DFT results

tetragonal Cs4SCl2 (space group No. 141) by r2SCAN+rVV10 → conventional cell volume 1199 Å³, number of atoms in the cell 28